DFT results

Within r2SCAN, V₅Rb₃O₁₄ (space group P31m) is found to have a Fröhlich polaron constant α of conduction electrons of 4.99, a polaron binding energy E_pol (electron) of 313 meV, a hole Fröhlich coupling constant of 5.98 and an average LO phonon energy of 64 meV.
Within r²SCAN with HSE06 band edges, an interstitial hydrogen atom in WScN₃ (space group R3c) (in the growth environment that most promotes this defect) is found to have a formation energy ΔEf with the Fermi level at the center of the bandgap of 0.07 eV.
Within r2SCAN, paired Cu-on-Ga and Ga-on-Cu antisites in 3R-copper gallium oxide (charge: 0) is found to have a close anti-site pair energy of 2.96 eV.
BaCl₂F₈ (space group I4̄) was studied in r2SCAN, where its hole effective mass along [001] equals 16 m_e.
TiCrAgS₄ (space group P2/m) was studied in r2SCAN, where its antiferromagnetic-to-paramagnetic transition temperature equals 59 K, its magnetic ordering temperature in the mean-field approximation equals 83 K, its θCW equals -28 K, its energy span of the magnon dispersion equals 23 meV, its maximum spin wave speed c_max equals 7.7 km s⁻¹ and its slowest magnon speed equals 4.3 km s⁻¹.
a-Al₀.₅Sn₀.₅O₁.₀₇N₀.₄₆/GaN was studied in r2SCAN (remark: a learned potential made the glass), where its insulator density equals 4.866 g/cm3.
A vacancy on the oxygen sublattice in alpha-gallium phosphate (space group P3₁21) (6c position, (x, y, z) = (0.09, 0.68, 0.27), growth chemical potentials minimizing the defect's E_form) was studied in r²SCAN with HSE06 band edges (remark: further charges may be stable), where its formation energy ΔEf with the Fermi level at the center of the bandgap equals 0.94 eV.
Within r2SCAN, BaLa2Zn (space group P4/mmm) is found to have a ρλ along the worst axis of 47.8 ×10⁻¹⁶ Ω m².